Within PBEsol, monoclinic TiMo3Al8 [Pm] is found to have a unit cell volume (12 atoms) of 186.2 Å³.

Within r2SCAN, cubic Mg2PdAg [Fm-3m] is found to have a unit cell volume (Z = 4) of 268.0 Å³ and a volume per atom of 16.75 Å³.